DFT results

At the G0W0@r2SCAN level, Cs2BaP2O7 (space group P21/c, No. 14) (gap: G0W0, wavelength: 589, thickness: 500) shows a calculated G0W0 band gap to which the spectrum is shifted of 7.99 eV.